DFT results

Q: What does r2SCAN with HSE06 band edges give for Al on Be's site in Na2BeB2O5 (C2/c)?
A: The number of unpaired electrons per defect of charge +1 is 0.00, the number of unpaired electrons per defect of charge 0 is 1 and the number of unpaired electrons per defect of charge -1 is 0.00.

Task: estimate the r2SCAN+rVV10 with HSE06 band edges result for S substituting for O in C15H10CdO6 (No. 13) (4g (0.15, 0.13, 0.43)).
Answer: number of unpaired electrons per defect of charge +1 1 and number of unpaired electrons per defect of charge 0 0.00

Task: estimate the r2SCAN+rVV10 with HSE06 band edges result for S substituting for N in C2H9BKN (No. 14).
Answer: number of unpaired electrons per defect of charge +1 0.00, number of unpaired electrons per defect of charge 0 1 and number of unpaired electrons per defect of charge -1 0.00

Task: estimate the r2SCAN with HSE06 band edges result for S on Zn's site in cubic ZnIn2S4 (Fd-3m) (remark: further charges may be stable).
Answer: number of unpaired electrons per defect of charge +2 0.00, number of unpaired electrons per defect of charge +1 1, number of unpaired electrons per defect of charge 0 0.00, number of unpaired electrons per defect of charge -1 1 and number of unpaired electrons per defect of charge -2 0.00